formula & symmetry & system & theory & remark & result \\
\hline
NbOBr3 & P-421m & at 600 K & r2SCAN+rVV10 & - & c-axis phonon thermal conductivity k$_{ph}$ 3.2 W/m-K \\
TaRu$_7$ & P-6m2, hexagonal & temperature: 600 K & r2SCAN & metallic, and in good metals electrons carry most of the heat; by r2SCAN, their part is 31 W/(m K) at 300 K; the lattice part leaves out scattering by electrons, so may be too high & a-axis lattice thermal conductivity 5.7 W/m-K; lattice thermal conductivity along the b axis 5.7 W/m-K; c-axis phonon thermal conductivity k$_{ph}$ 6.9 W/m-K \\
Ca$_2$MnGaS$_5$ & Cmc2$_1$, orthorhombic & temperature: 600 K & r2SCAN & - & a-axis lattice thermal conductivity 2.4 W/m-K; lattice thermal conductivity along the b axis 0.76 W/m-K; c-axis phonon thermal conductivity k$_{ph}$ 0.86 W/m-K \\
Sr3B2S6 & C2/c & at 300 K & r2SCAN & - & a-axis lattice thermal conductivity 1.8 W/m-K; lattice thermal conductivity along the b axis 1.5 W/m-K; c-axis phonon thermal conductivity k$_{ph}$ 1.4 W/m-K \\
CdGe2O5 & P-1 & at 300 K & r2SCAN & - & lattice contribution to the thermal conductivity 3.9 W/m-K; k$_L$ (no isotope scattering) 3.9 W/m-K; lattice contribution to the thermal conductivity with 100 nm grains 3.0 W/m-K; lattice thermal diffusivity 1.4 mm²/s; heat capacity at constant volume (C$_v$) 2.72 MJ/(m³ K); anharmonic phonon linewidth as a percentage of phonon frequency (weighted by heat capacity) 2.4 \\
Fe$_2$Co$_3$Ge & P-3m1, trigonal & temperature: 600 K & r2SCAN & metallic, and in good metals electrons carry most of the heat; the lattice part leaves out scattering by electrons, so may be too high & a-axis lattice thermal conductivity 14 W/m-K; lattice thermal conductivity along the b axis 14 W/m-K; c-axis phonon thermal conductivity k$_{ph}$ 14 W/m-K \\
SrCaLaSbO$_6$ & Pc, monoclinic & temperature: 300 K & r2SCAN & - & lattice contribution to the thermal conductivity 3.3 W/m-K; k$_L$ (no isotope scattering) 3.3 W/m-K; lattice contribution to the thermal conductivity with 100 nm grains 2.2 W/m-K; lattice thermal diffusivity 1.4 mm²/s; heat capacity at constant volume (C$_v$) 2.37 MJ/(m³ K); anharmonic phonon linewidth as a percentage of phonon frequency (weighted by heat capacity) 2.6 \\
RaAc2PtO5 & P4/mbm & at 300 K & r2SCAN & - & a-axis lattice thermal conductivity 2.6 W/m-K; lattice thermal conductivity along the b axis 2.6 W/m-K; c-axis phonon thermal conductivity k$_{ph}$ 2.7 W/m-K \\
Cu2BeGeS4 & I-42m & at 600 K & r2SCAN & - & lattice contribution to the thermal conductivity 4.0 W/m-K; k$_L$ (no isotope scattering) 4.0 W/m-K; lattice contribution to the thermal conductivity with 100 nm grains 2.4 W/m-K; lattice thermal diffusivity 1.7 mm²/s; heat capacity at constant volume (C$_v$) 2.32 MJ/(m³ K); anharmonic phonon linewidth as a percentage of phonon frequency (weighted by heat capacity) 4.8 \\
CaPtF6 & R-3 & at 300 K & r2SCAN & - & lattice contribution to the thermal conductivity 1.8 W/m-K; k$_L$ (no isotope scattering) 1.8 W/m-K; lattice contribution to the thermal conductivity with 100 nm grains 1.7 W/m-K; lattice thermal diffusivity 0.78 mm²/s; heat capacity at constant volume (C$_v$) 2.34 MJ/(m³ K); anharmonic phonon linewidth as a percentage of phonon frequency (weighted by heat capacity) 6.2 \\
Ca$_2$BN$_2$Cl & Pnma, orthorhombic & temperature: 600 K & r2SCAN & - & lattice contribution to the thermal conductivity 2.0 W/m-K; k$_L$ (no isotope scattering) 2.0 W/m-K; lattice contribution to the thermal conductivity with 100 nm grains 1.8 W/m-K; lattice thermal diffusivity 0.92 mm²/s; heat capacity at constant volume (C$_v$) 2.19 MJ/(m³ K); anharmonic phonon linewidth as a percentage of phonon frequency (weighted by heat capacity) 3.8 \\
CoGeF$_6$ & R-3, rhombohedral & temperature: 300 K & r2SCAN+U & - & a-axis lattice thermal conductivity 5.7 W/m-K; lattice thermal conductivity along the b axis 5.7 W/m-K; c-axis phonon thermal conductivity k$_{ph}$ 7.8 W/m-K \\